Simulation summary

Al15Sn8WO32 in P1; DFT (r2SCAN) (remark: the magnetic order is undecided); magnetic moment per formula unit: 1.00 μB
PtNi2Cu3 in R-3m; r2SCAN+rVV10; net magnetic moment: 1.33 μB/formula unit
Ni2TeS2 in P-3; r2SCAN+rVV10; magnetic moment: 0.21 μB per formula unit
K2ZrS3 in P21/m; rev-vdW-DF2; total spin moment: 0.00 μB per formula unit
SnSe2 in Pnma; DFT (r2SCAN); total magnetic moment: 0.00 μB per formula unit
Ti8Rh3B6 in Cmmm; DFT (r2SCAN); magnetic moment: 0.00 μB per formula unit
Y2Ti3O9 in P212121; DFT (r2SCAN); magnetic moment: 0.00 μB/formula unit
orthorhombic silver aluminate; r2SCAN+rVV10; net moment: 0.00 μB/formula unit
Fe3CoPt2 in C2/m; DFT (r2SCAN) (remark: another spin order may be lower); net moment per formula unit: 11.95 μB
FePt2Ni4 in R-3m; DFT-PBEsol (remark: another spin order may be lower); net magnetic moment: 5.98 μB/formula unit
CoMn2Br6 in Pnnm; r2SCAN+rVV10; total magnetic moment: 0.00 μB/formula unit
Al2ZrTi2Si2O13 in P312; DFT (r2SCAN); net moment per formula unit: 0.00 μB